DFT results

Formula	Space group	Functional	Result	measured
CaGe3Te4	R3m	r2SCAN+rVV10	mh* along the heaviest direction 0.77 m0; energy separation between the highest and second-highest valence bands at the VBM k-point 0.80 eV; closest approach in energy of the next band to the lowest conduction band in the vicinity of the CBM 0.00 eV; smallest separation ΔE_min to the next band for near-edge hole states 0.09 eV; max(⟨me*⟩, ⟨mh*⟩) 0.51 m0	-
LiInSi2As4	Pc	HSE06	computed Eg 1.60 eV	-
sulvanite Cu3VS4	P-43m	r2SCAN	high-frequency dielectric constant ε∞ 6.83; frequency of the lowest-lying optical mode 93 cm⁻¹; highest phonon frequency at Γ with the non-analytical term correction 460 cm⁻¹	-
spinel FeV2O4	-	r2SCAN+U	net spin moment 0.00 μ_B/atom	saturation moment per atom 0.151 μB (spinel)